{"formula": "MoHf5N6", "sg": "C2/m, #12", "xc": "DFT (r2SCAN)", "n(Hf 5d) per atom summed over filled states": 2.3, "DOS-weighted average of E − EF over occupied Hf 5d states [eV]": -5.24, "n(Mo 4d) per atom summed over filled states": 4.9, "DOS-weighted average of E − EF over occupied Mo 4d states [eV]": -3.34, "n(N 2p) per atom summed over filled states": 4.1, "DOS-weighted average of E − EF over occupied N 2p states [eV]": -6.10}
{"formula": "Pd3NiZrHf2As4", "sg": "Pm, #6", "xc": "DFT (r2SCAN)", "n(Hf 5d) per atom summed over filled states": 3.1, "DOS-weighted average of E − EF over occupied Hf 5d states [eV]": -3.28, "n(Zr 4d) per atom summed over filled states": 3.0, "DOS-weighted average of E − EF over occupied Zr 4d states [eV]": -3.02, "n(Ni 3d) per atom summed over filled states": 8.9, "DOS-weighted average of E − EF over occupied Ni 3d states [eV]": -2.08}
{"formula": "Sn3Sc5Si", "sg": "P6_3/mcm, #193", "xc": "DFT (r2SCAN)", "n(Si 3p) per atom summed over filled states": 3.0, "DOS-weighted average of E − EF over occupied Si 3p states [eV]": -2.43}
{"formula": "AmKSe2", "sg": "R-3m, #166", "xc": "r2SCAN+rVV10", "n(K 3p) per atom summed over filled states": 6.0, "DOS-weighted average of E − EF over occupied K 3p states [eV]": -13.83, "n(Am 6d) per atom summed over filled states": 1.9, "n(Am 5f) per atom summed over filled states": 6.4, "DOS-weighted average of E − EF over occupied Am 5f states [eV]": -0.82, "n(Se 4p) per atom summed over filled states": 4.7}
{"formula": "Rh4NiSr2As3", "sg": "P-4m2, #115", "xc": "DFT (r2SCAN)", "n(As 4p) per atom summed over filled states": 3.7, "DOS-weighted average of E − EF over occupied As 4p states [eV]": -4.23}
{"formula": "MgAl2SiN4", "sg": "I-42m", "xc": "DFT (r2SCAN)", "n(Al 3p) per atom summed over filled states": 0.9, "aluminum 3p band centre (filled states only, valence band top at zero) [eV]": -3.05, "n(Si 3p) per atom summed over filled states": 1.1, "silicon 3p band centre (filled states only, valence band top at zero) [eV]": -3.77, "n(N 2p) per atom summed over filled states": 4.6, "nitrogen 2p band centre (filled states only, valence band top at zero) [eV]": -2.28}
{"formula": "In5Pt2La4", "sg": "P2/m, #10", "xc": "DFT (r2SCAN)", "n(La 5d) per atom summed over filled states": 2.1, "DOS-weighted average of E − EF over occupied La 5d states [eV]": -2.38, "n(La 4f) per atom summed over filled states": 0.2, "DOS-weighted average of E − EF over occupied La 4f states [eV]": -1.80, "n(Pt 5d) per atom summed over filled states": 8.9, "DOS-weighted average of E − EF over occupied Pt 5d states [eV]": -3.45}
{"formula": "Gd2H4Se", "sg": "R-3m, #166", "xc": "DFT (r2SCAN)", "n(Gd 5d) per atom summed over filled states": 1.9, "gadolinium 5d band centre (filled states only, valence band top at zero) [eV]": -3.33, "n(Gd 4f) per atom summed over filled states": 7.1, "gadolinium 4f band centre (filled states only, valence band top at zero) [eV]": -4.81, "n(H 1s) per atom summed over filled states": 1.2, "hydrogen 1s band centre (filled states only, valence band top at zero) [eV]": -3.57}
{"formula": "Li2AgNiF6", "sg": "P1", "xc": "r2SCAN+U", "n(Ag 4d) per atom summed over filled states": 9.3, "silver 4d band centre (filled states only, valence band top at zero) [eV]": -2.53, "n(Ni 3d) per atom summed over filled states": 8.1, "nickel 3d band centre (filled states only, valence band top at zero) [eV]": -2.10, "n(F 2p) per atom summed over filled states": 5.7, "fluorine 2p band centre (filled states only, valence band top at zero) [eV]": -3.37}
{"formula": "Ca2Ni2Zn", "sg": "C2/c", "xc": "DFT (r2SCAN)", "n(Ni 3d) per atom summed over filled states": 9.1, "DOS-weighted average of E − EF over occupied Ni 3d states [eV]": -1.51, "n(Zn 3d) per atom summed over filled states": 10, "DOS-weighted average of E − EF over occupied Zn 3d states [eV]": -7.16}
{"formula": "SnInRbCl6", "sg": "P312, #149", "xc": "r2SCAN+rVV10", "n(Rb 4p) per atom summed over filled states": 6.0, "rubidium 4p band centre (filled states only, valence band top at zero) [eV]": -9.52, "n(In 5s) per atom summed over filled states": 0.8, "indium 5s band centre (filled states only, valence band top at zero) [eV]": -7.05, "n(In 5p) per atom summed over filled states": 1.4, "n(Sn 5s) per atom summed over filled states": 2.0}
{"formula": "Eu2SrNa3Sb3", "sg": "Amm2, #38", "xc": "r2SCAN+rVV10", "n(Eu 5d) per atom summed over filled states": 1.4, "n(Eu 4f) per atom summed over filled states": 7.0, "DOS-weighted average of E − EF over occupied Eu 4f states [eV]": -0.31, "n(Sb 5s) per atom summed over filled states": 1.6, "DOS-weighted average of E − EF over occupied Sb 5s states [eV]": -9.14, "n(Sb 5p) per atom summed over filled states": 4.4}
{"formula": "Cu3Mn3Te8", "sg": "R-3m", "xc": "DFT (r2SCAN)", "n(Cu 3d) per atom summed over filled states": 9.7, "DOS-weighted average of E − EF over occupied Cu 3d states [eV]": -2.90, "n(Mn 3d) per atom summed over filled states": 5.5, "DOS-weighted average of E − EF over occupied Mn 3d states [eV]": -3.45, "n(Te 5s) per atom summed over filled states": 1.9, "DOS-weighted average of E − EF over occupied Te 5s states [eV]": -11.43}
{"formula": "Al2PtRhCo2Mn2", "sg": "P-4m2, #115", "xc": "DFT (r2SCAN)", "n(Pt 5d) per atom summed over filled states": 9.0, "DOS-weighted average of E − EF over occupied Pt 5d states [eV]": -4.23, "n(Al 3p) per atom summed over filled states": 2.5, "DOS-weighted average of E − EF over occupied Al 3p states [eV]": -3.69}
{"formula": "Ga2Au2Mg2Y", "sg": "R-3m, #166", "xc": "DFT (r2SCAN)", "n(Y 4d) per atom summed over filled states": 2.2, "DOS-weighted average of E − EF over occupied Y 4d states [eV]": -2.37, "n(Au 5d) per atom summed over filled states": 9.6, "DOS-weighted average of E − EF over occupied Au 5d states [eV]": -5.35, "n(Ga 4s) per atom summed over filled states": 1.4, "DOS-weighted average of E − EF over occupied Ga 4s states [eV]": -6.63}
{"formula": "Na2FeU2(C2O4)6·4H2O", "sg": "P-1, #2", "xc": "r2SCAN+U", "n(H 1s) per atom summed over filled states": 0.3, "hydrogen 1s band centre (filled states only, valence band top at zero) [eV]": -8.63, "n(C 2p) per atom summed over filled states": 1.4, "carbon 2p band centre (filled states only, valence band top at zero) [eV]": -6.74, "n(O 2p) per atom summed over filled states": 4.6, "oxygen 2p band centre (filled states only, valence band top at zero) [eV]": -4.83}
{"formula": "Ni4Au2Sn7", "sg": "C2/m", "xc": "DFT (r2SCAN)", "n(Sn 5p) per atom summed over filled states": 2.7, "DOS-weighted average of E − EF over occupied Sn 5p states [eV]": -3.76}
{"formula": "Al13Ca7", "sg": "P-3m1, #164", "xc": "DFT (r2SCAN)", "n(Al 3p) per atom summed over filled states": 2.6, "DOS-weighted average of E − EF over occupied Al 3p states [eV]": -2.76}
{"formula": "CsFeSe2O8", "sg": "P-3m1, #164", "xc": "r2SCAN+U", "n(Cs 5p) per atom summed over filled states": 6.0, "cesium 5p band centre (filled states only, valence band top at zero) [eV]": -5.13, "n(Fe 3d) per atom summed over filled states": 5.6, "iron 3d band centre (filled states only, valence band top at zero) [eV]": -5.81, "n(Se 4p) per atom summed over filled states": 1.4, "selenium 4p band centre (filled states only, valence band top at zero) [eV]": -5.27}
{"formula": "Al3PdCa3", "sg": "C2/m, #12", "xc": "DFT (r2SCAN)", "n(Pd 4d) per atom summed over filled states": 9.5, "DOS-weighted average of E − EF over occupied Pd 4d states [eV]": -3.67, "n(Al 3p) per atom summed over filled states": 2.7, "DOS-weighted average of E − EF over occupied Al 3p states [eV]": -1.90}
{"formula": "ThTl2Br4Cl2", "sg": "C2/m, #12", "xc": "r2SCAN+rVV10", "n(Tl 6s) per atom summed over filled states": 2.0, "thallium 6s band centre (filled states only, valence band top at zero) [eV]": -3.06, "n(Tl 6p) per atom summed over filled states": 0.7, "n(Th 6d) per atom summed over filled states": 2.1, "n(Th 5f) per atom summed over filled states": 0.6, "thorium 5f band centre (filled states only, valence band top at zero) [eV]": -0.87}
{"formula": "Cu3TlTe3", "sg": "R-3, #148", "xc": "r2SCAN+rVV10", "n(Tl 6s) per atom summed over filled states": 1.8, "DOS-weighted average of E − EF over occupied Tl 6s states [eV]": -5.35, "n(Tl 6p) per atom summed over filled states": 1.2, "n(Cu 3d) per atom summed over filled states": 9.7, "DOS-weighted average of E − EF over occupied Cu 3d states [eV]": -2.77, "n(Te 5s) per atom summed over filled states": 1.8}
{"formula": "Cu3Ni4NbO12", "sg": "Im-3", "xc": "r2SCAN+U", "n(O 2p) per atom summed over filled states": 5.0, "DOS-weighted average of E − EF over occupied O 2p states [eV]": -4.15}
{"formula": "InLaTeO6", "sg": "P312, #149", "xc": "DFT (r2SCAN)", "n(In 5p) per atom summed over filled states": 0.7, "indium 5p band centre (filled states only, valence band top at zero) [eV]": -2.87, "n(Te 5s) per atom summed over filled states": 0.7, "tellurium 5s band centre (filled states only, valence band top at zero) [eV]": -8.71, "n(Te 5p) per atom summed over filled states": 1.2, "tellurium 5p band centre (filled states only, valence band top at zero) [eV]": -4.73}